With DFT-r2SCAN, we obtain for tetragonal Ag5 In2 Sn1 (space group I4/mmm) a CIELAB lightness of 91, a CIE a* of -2, a yellowness (b*) of 2 and a CIELAB chroma C* of 2.
With DFT-r2SCAN, we obtain for orthorhombic Ni5 Pd1 Zn6 (space group Cmmm) an unscreened Drude plasma energy of 6.36 eV, a minimum unscreened plasma energy over polarizations of 5.43 eV, an energy of the lowest plasmon mode of 12.35 eV, a plasmonic quality factor −ε_1/ε_2 at 633 nm of 0.49, an absorptance averaged over the solar spectrum in the opaque limit of 37 % and a luminous transmittance of a 10 nm thick film of 33 %.
With DFT-r2SCAN, we obtain for Sr3TaO6 (space group P21/c) (remark: In frozen waves, with the same functional and other k-points, the mode nearest to the one at 160i cm⁻¹ lies at 142i, so that frequency is doubtful; In frozen waves, with the same functional and other k-points, the mode nearest to the one at 105i cm⁻¹ lies at 121i, so that frequency is doubtful; In frozen waves, with the same functional and other k-points, the mode nearest to the one at 100i cm⁻¹ lies at 85i, so that frequency is doubtful) a percent expansion of the a axis for 1% volume expansion of 0.28, an axial strain ε_b (%) at a volume strain of 1% of 0.29 and an axial strain ε_c (%) at a volume strain of 1% of 0.42.
Calculations on orthorhombic ordered BaSe₀.₅Te₀.₅(001) surface (space group Pmmn) (9.6 Å thick layer) with DFT-r2SCAN yield a γ_surf of 0.54 J m⁻².
With r2SCANh, we obtain for Cs6MgTl6Sn6 (space group R-3) a calculated energy gap of 1.40 eV.
Calculations on tetragonal Cr1 Mo1 O6 Sn1 (space group P4₂nm) with r2SCAN+U yield an effective density of states in the valence band at 300 K of 2.9e+20 cm⁻³, a VB1–VB2 splitting in the spin channel of the VBM of 0.00 eV and an absolute VBM↑–VBM↓ separation of 0.82 eV.
Calculations on monoclinic Ge2 Na6 S7 (space group C2/c) with DFT-r2SCAN yield an elastic constant C44 of 15.5 GPa, an elastic constant C55 of 16.5 GPa, an elastic constant C66 of 13.1 GPa, an elastic constant C15 of -2.7 GPa, an elastic constant C25 of -2.1 GPa and an elastic constant C35 of 4.0 GPa.
With HISS, we obtain for tetragonal Ga1 In1 N1 Sb1 (space group P4/nmm) a calculated energy gap of 0.00 eV.
Calculations on monoclinic Fe2 Lu1 O5 (space group P2₁/c) with r2SCAN+U yield a magnetic moment of 0.00 μB/atom.
Calculations on tetragonal As2 Cu1 Tm1 (space group P4/nmm) with DFT-r2SCAN yield a DOS(E_F) of 0.19 per eV per atom.
Calculations on monoclinic F3 In2(010) surface (space group C2/m) (4.3 Å thick layer) with DFT-r2SCAN yield an average nearest-neighbour interatomic distance of 2.156 angstrom, a slab thickness d between the centres of the outermost atoms of 2.881 angstrom and a smallest interatomic separation of 2.055 angstrom.
Calculations on triclinic C₁₈H₁₅ClN₂O₂S (space group P1̄) with DFT-HSE06 yield a calculated smallest direct gap of 3.87 eV and a calculated band gap with SOC of 3.81 eV.